First-principles data

Compound & Symmetry & Case & Method & Result \\
\hline
strontium tungsten oxide Sr$_7$W$_4$O$_{19}$ & C2/m, no. 12 & CB electrons & HSE06+SOC & S (600 K, doping 1e+18 cm⁻³) -706 uV/K; S (600 K, doping 1e+19 cm⁻³) -507 uV/K; S (600 K, doping 1e+20 cm⁻³) -309 uV/K; S (600 K, doping 1e+21 cm⁻³) -111 uV/K \\
C$_4$H$_{10}$INO & P2$_1$/c, no. 14 & - & r2SCAN+rVV10 shifted to the HSE06 gap & n(0) 1.71; optical permittivity ε$_{opt}$ 2.91; refractive index at a wavelength of 589 nm 1.73; birefringence in the long-wavelength limit 0.039; birefringence value (Δn) at λ = 589 nm 0.043; V-number 37 \\
RbBiCuCl6 & C2 & - & r2SCAN+U+rVV10 & average QTAIM charge of Rb 0.89 e; average QTAIM charge of Bi 1.76 e; average QTAIM charge of Cu 1.04 e; average QTAIM charge of Cl -0.61 e \\
indium monophosphide & - & (110)-plane biaxial strain: +1% & LDA & E(ε) − E(0) 2.110 meV per atom; ⟨σ$_∥$⟩ (tension positive) 1.344 GPa \\
lithium terbium arsenide Li$_3$TbAs$_2$ & P-3m1, no. 164 & - & r²SCAN & volume per atom 17.5 Å³/atom \\
La$_2$AsO$_2$ & I4/mmm, no. 139 & - & r²SCAN & free-carrier plasma energy without interband screening 3.65 eV; lowest of the three principal unscreened plasma energies 0.17 eV; lowest volume plasmon energy E$_p$ 1.92 eV; spectral width of the transmission window above the plasmon 1.22 eV; solar absorptance at zero transmittance 57 %; daylight transmittance of a 10 nm film 95 % \\
monoclinic K3Tb2TmSe6 & C2/m, monoclinic & - & r2SCAN+rVV10 shifted to the HSE06 gap & n(0) 2.28; optical permittivity ε$_{opt}$ 5.19; refractive index at a wavelength of 589 nm 2.42; birefringence in the long-wavelength limit 0.124; birefringence value (Δn) at λ = 589 nm 0.171; V-number 12 \\
GaBN$_2$ & P3m1, no. 156 & (11-20) surface plane, 4.3-Å-thick slab & HSE & surface energy per unit area 1.06 J/m^2 \\